First-principles data

| Formula | Space group | Theory | Remark | E<sub>f</sub> [eV/atom] |
|---|---|---|---|---|
| Na<sub>2</sub>HgS<sub>2</sub> | I4/mmm, tetragonal | PBEsol+D3 | doubtful: it includes the strain energy of another functional's geometry | -0.8 |